{"compound": "YZrP2", "space_group": "R-3m", "method": "DFT (r2SCAN)", "average Y Bader charge [e]": 1.78, "average Zr Bader charge [e]": 1.82, "average P Bader charge [e]": -1.80}
{"compound": "KTlAgCl4", "space_group": "Cmcm", "method": "r2SCAN+rVV10", "interband part of Im ε(ω) at a photon energy of 3 eV": 0.62, "interband part of Im ε(ω) at a photon energy of 5 eV": 1.8}
{"compound": "cubic perovskite lanthanum gallate", "system": "electrons in the conduction band", "method": "r2SCAN+SOC", "maximum PF/τ at 300 K [×10¹⁰ W/(m K² s)]": 6.3, "maximum PF/τ at 600 K [×10¹⁰ W/(m K² s)]": 16, "maximum PF/τ at 900 K [×10¹⁰ W/(m K² s)]": 24}
{"compound": "potassium trimolybdate", "space_group": "C2/c", "method": "DD-RSH-CAM with spin-orbit coupling", "calculated bandgap energy [eV]": 6.90}
{"compound": "LaFeC2", "space_group": "Cc", "method": "DFT (r2SCAN)", "5d-projected local density of states at the Fermi level per eV per lanthanum atom": 0.041, "4f-projected local density of states at the Fermi level per eV per lanthanum atom": 0.010, "3d-projected local density of states at the Fermi level per eV per iron atom": 0.10, "2p-projected local density of states at the Fermi level per eV per carbon atom": 0.020}
{"compound": "MoCu5", "space_group": "Cmmm", "method": "DFT (r2SCAN)", "average DOS within approximately ±0.2 eV of the Fermi level [states/eV per atom]": 0.494}
{"compound": "Fe3AlN4", "space_group": "R3m", "system": "-1.2% biaxial strain in the (0001) plane", "method": "DFT (PBEsol)", "average DOS within approximately ±0.2 eV of the Fermi level [states/eV per atom]": 0.674, "largest local spin magnetic moment μ_spin [μB]": 0.000, "energy relative to the unstrained structure [meV/atom]": 2.514, "average in-plane normal stress (+ tensile, − compressive) [GPa]": -3.666}
{"compound": "ScTa2Ga4", "space_group": "I4/mmm", "system": "biaxial ε∥ = -1.5%, (001) plane", "method": "DFT (r2SCAN)", "a [angstrom]": 6.501, "lattice parameter c [angstrom]": 5.543, "crystal density [g/cc]": 9.722, "mean nearest-neighbor separation [angstrom]": 2.647, "shortest Ga–neighbor distance in the first coordination shell [angstrom]": 2.575, "longest center-to-vertex distance in the Ga coordination polyhedron [angstrom]": 2.931}
{"compound": "InGa7Sn2", "space_group": "Cmmm", "method": "DFT (r2SCAN)", "real part of the dielectric constant at a wavelength of 633 nm": -36, "Im(ε) at 633 nm": 26}
{"compound": "Hg2CdS3", "space_group": "Cc", "method": "an optimally tuned hybrid (PBE-based)", "optimally tuned αSR [%]": 28.5, "spatial spread of the Wannier orbital on which the hybrid functional is tuned [Å²]": 2.52}
{"compound": "Pt3Sb", "space_group": "I4/mmm", "method": "r2SCAN+SOC", "remark": "The undoped crystal's own electrons and holes change the coefficient by 10 μV/K or more up to 10²¹ per cm³ at 300 K, up to 10²¹ at 600 K and up to 10²¹ at 900 K, and the second set's often at heavier doping and lower temperature too. Those values, of which some even have their sign reversed, hang on the overlap, and on giving electrons and holes the same relaxation time. HSE06 gives these bands no gap", "relaxation-time-normalized electrical conductivity of the undoped crystal at 300 K [×10¹⁸ per Ω m s]": 57, "relaxation-time-normalized electrical conductivity of the undoped crystal at 600 K [×10¹⁸ per Ω m s]": 57, "relaxation-time-normalized electrical conductivity of the undoped crystal at 900 K [×10¹⁸ per Ω m s]": 59}
{"compound": "La4RhSe3", "space_group": "Cmmm", "method": "r2SCAN+rVV10", "11 component of the elastic stiffness tensor in Voigt notation [GPa]": 110, "12 component of the elastic stiffness tensor in Voigt notation [GPa]": 44.2, "13 component of the elastic stiffness tensor in Voigt notation [GPa]": 67.2, "22 component of the elastic stiffness tensor in Voigt notation [GPa]": 84.4, "23 component of the elastic stiffness tensor in Voigt notation [GPa]": 42.1, "33 component of the elastic stiffness tensor in Voigt notation [GPa]": 120}
{"compound": "Ba3FeSbO7", "space_group": "I4mm", "method": "r2SCAN+U", "vib. free energy (50 K) [meV/atom]": 52, "vib. free energy (100 K) [meV/atom]": 50, "vib. free energy (200 K) [meV/atom]": 38, "vib. free energy (298 K) [meV/atom]": 17, "vib. free energy (600 K) [meV/atom]": -87, "vib. free energy (1000 K) [meV/atom]": -281}
{"compound": "MoPt", "space_group": "Pmma", "method": "DFT (r2SCAN)", "avg. Bader vol. (Mo) [Å^3]": 13.1, "avg. Bader vol. (Pt) [Å^3]": 17.2}
{"compound": "Yb(H2PO2)3", "space_group": "C2/m", "method": "r2SCAN+rVV10", "first-order pressure coefficient of the electronic gap [meV/GPa]": -12.7, "calculated band gap volume deformation potential [eV]": 0.21, "calculated aV (lowest direct gap) [eV]": 0.20, "normalized volume derivative of the magnetic moment, (V/M)(dM/dV)": 0.00, "hydrostatic bulk modulus [GPa]": 16.6}
{"compound": "Bi4Te3Se3", "space_group": "Cm", "method": "r2SCAN+rVV10", "effective mass of electrons in the layer plane [m0]": 0.12, "electron DOS effective mass [m0]": 0.16, "effective conduction band density of states (300 K) [per cm³]": 1.6e+18, "ΔE to next CB [eV]": 0.56, "hole effective mass [m0]": 0.25, "in-plane hole effective mass [m0]": 0.23}
{"compound": "Sc6MgAg5", "space_group": "Immm", "method": "DFT (r2SCAN)", "bare Drude plasma energy [eV]": 3.80, "lowest of the three principal unscreened plasma energies [eV]": 3.67, "energy of the lowest-lying plasmon [eV]": 11.00, "LSPR quality factor −ε′/ε″ (λ = 633 nm)": 0.17, "solar absorptance of an opaque sample [%]": 43, "daylight transmission at 10 nm thickness [%]": 43}
{"compound": "1L-SnSe2/1L-phosphorene", "method": "r2SCAN+rVV10 with HSE06 band edges", "remark": "unreliable, as it has next to no gap", "Ec(SnSe2) - Ec(phosphorene) [eV]": -1.08}
{"compound": "Cs2Se4S", "space_group": "P-1", "method": "r2SCAN+rVV10", "first-neighbor distance r(Se–S) [angstrom]": 2.25, "minimum Se–Se interatomic distance [angstrom]": 2.34, "first-neighbor distance r(Cs–Se) [angstrom]": 3.56}
{"compound": "TiSi4C5", "space_group": "I-4", "system": "biaxial ε∥ = +1.2%, (001) plane", "method": "DFT (PBEsol)", "wavenumber of the lowest-lying optical phonon at the Brillouin zone centre (negative if imaginary) [cm⁻¹]": 284.5, "mean high-frequency relative permittivity": 9.889, "polarization-averaged long-wavelength refractive index": 3.145, "ne − no": -0.022}
{"compound": "CuSb2Xe4F20", "space_group": "I-4", "method": "r2SCAN+rVV10", "E_hull [meV/atom]": 0.0, "atomisation energy per atom [eV atom⁻¹]": 2.65, "crystal density [g/cc]": 4.24, "heat of formation with spin-orbit effects included [eV atom⁻¹]": -1.642}
{"compound": "CaCuNiTe3", "space_group": "P1", "method": "DFT (r2SCAN)", "remark": "the magnetic order is undecided", "magnetic moment per atom [Bohr magnetons per atom]": 0.05}
{"compound": "ScHfTi", "space_group": "Cmcm", "method": "DFT (r2SCAN)", "ρ × λ (worst axis) [×10⁻¹⁶ Ω m²]": 24.6}
{"compound": "Ba2YAsO6", "space_group": "Fm-3m", "method": "PET-OMat-S (machine-learned potential)", "wavenumber of the lowest-lying optical phonon at the Brillouin zone centre (negative if imaginary) [cm⁻¹]": 114.4, "directionally averaged lattice thermal conductivity κL at 300 K [W m⁻¹ K⁻¹]": 6.423, "mean κ_lat of the monoisotopic crystal at T = 300 K [W m⁻¹ K⁻¹]": 6.442}